Simulation summary

We ran r²SCAN on rhombohedral uranium hafnium zirconium carbide (UHfZr2C4) (space group R3m, rhombohedral) and found that its largest atomic moment is 1.00 μB, its magnetisation is 0.00 T, its size of the spin polarisation at Fermi level is 0.00 % and its lead of parallel spins over the best other order is -6 meV per magnetic atom.

When Fe5GaAl4 (space group P4/mmm) is calculated with r²SCAN, the largest atomic moment is 2.53 μB, the magnetisation is 0.00 T, the size of the spin polarisation at Fermi level is 0.00 % and the lead of parallel spins over the best other order is -119 meV per magnetic atom.

We ran r²SCAN on tetragonal intermetallic Hf2NbPb (space group P42/mmc, tetragonal) (remark: the magnetic order is undecided) and found that its largest atomic moment is 0.10 μB, its magnetisation is 0.08 T, its size of the spin polarisation at Fermi level is 8 % and its lead of parallel spins over the best other order is 2 meV per magnetic atom.

We ran r²SCAN on tetragonal lanthanum chromium nitride (La3Cr2N6) (space group I4/mmm, tetragonal) and found that its largest atomic moment is 1.22 μB, its magnetisation is 0.00 T, its size of the spin polarisation at Fermi level is 0.00 % and its lead of parallel spins over the best other order is -7 meV per magnetic atom.

We ran r2SCAN+U+rVV10 on orthorhombic PbMnO(BO3) (space group Pnma, orthorhombic) and found that its largest atomic moment is 3.31 μB, its magnetisation is 0.55 T and its lead of parallel spins over the best other order is 3.3 meV per magnetic atom.

We ran r²SCAN on monoclinic SrYMgCoO6 (space group Pc, monoclinic) (remark: the magnetic order is undecided) and found that its largest atomic moment is 1.32 μB, its magnetisation is 0.21 T, its size of the spin polarisation at Fermi level is 100 % and its lead of parallel spins over the best other order is 0.5 meV per magnetic atom.

When monoclinic gold ruthenium oxide (Au2RuO3) (space group Pm, monoclinic) is calculated with r²SCAN, the largest atomic moment is 1.02 μB, the magnetisation is 0.00 T and the size of the spin polarisation at Fermi level is 2 %.

When Ta12CrAl5C6 (space group P-62m) is calculated with GGA-PBEsol, the largest atomic moment is 1.16 μB, the magnetisation is 0.03 T, the size of the spin polarisation at Fermi level is 15 % and the lead of parallel spins over the best other order is 4 meV per magnetic atom.

When rhombohedral nickel palladium oxide (NiPd2O3) (space group R-3m, rhombohedral) is calculated with r2SCAN+U, the largest atomic moment is 1.37 μB, the magnetisation is 0.02 T, the size of the spin polarisation at Fermi level is 56 % and the lead of parallel spins over the best other order is 33 meV per magnetic atom.

When monoclinic copper nickel molybdenum oxide (Cu2Ni2Mo3O12) (space group C2/c, monoclinic) is calculated with r2SCAN+U (remark: the magnetic order is undecided), the largest atomic moment is 1.69 μB, the magnetisation is 0.18 T and the lead of parallel spins over the best other order is -0.2 meV per magnetic atom.

We ran r²SCAN on tetragonal intermetallic NbFeSn4 (space group P4/nbm, tetragonal) and found that its largest atomic moment is 2.65 μB, its magnetisation is 0.00 T, its size of the spin polarisation at Fermi level is 0.00 % and its lead of parallel spins over the best other order is -98.4 meV per magnetic atom.

We ran r²SCAN on rhombohedral yttrium magnesium chromium sulfide (Y3Mg2CrS8) (space group R-3m, rhombohedral) and found that its largest atomic moment is 2.86 μB, its magnetisation is 0.00 T and its lead of parallel spins over the best other order is -3 meV per magnetic atom.

When CsFe2As2 (space group I4/mmm) is calculated with r²SCAN, the largest atomic moment is 2.97 μB, the magnetisation is 0.00 T and the lead of parallel spins over the best other order is -417 meV per magnetic atom.

When monoclinic Ba7SnNb4V4O24 (space group C2, monoclinic) is calculated with HSE, the largest atomic moment is 1.51 μB, the magnetisation is 0.00 T and the lead of parallel spins over the best other order is -10 meV per magnetic atom.

We ran r2SCAN+rVV10 on cubic intermetallic Ti2NbZn (space group Fm-3m, cubic) (remark: the magnetic order is undecided) and found that its largest atomic moment is 0.19 μB, its magnetisation is 0.00 T, its size of the spin polarisation at Fermi level is 0.00 % and its lead of parallel spins over the best other order is 0.0 meV per magnetic atom.

When orthorhombic intermetallic W2FePd (space group Cmme, orthorhombic) is calculated with r²SCAN (remark: the magnetic order is undecided), the largest atomic moment is 3.08 μB, the magnetisation is 0.00 T, the size of the spin polarisation at Fermi level is 0.00 % and the lead of parallel spins over the best other order is -3 meV per magnetic atom.